V5MoGe2 (P-4m2)
functional: r²SCAN
reflectivity (450 nm): 58 %
reflectivity (550 nm): 61 %
reflectivity (633 nm): 60 %
reflectivity (650 nm): 60 %